Computed values

[PET-OMAD-S (machine-learned potential)] In2Ga2AsP3 (C2): mixing enthalpy with respect to I-42d InGaP2 and I-42d InGaAs2 = 1.944 meV atom⁻¹